First-principles data

DFT-r2SCAN predicts that Y<sub>4</sub>Cu<sub>3</sub>Ga (Pmm2, No. 25) has a unit-cell volume of 177.4 Å³ and a number of formula units Z of 1.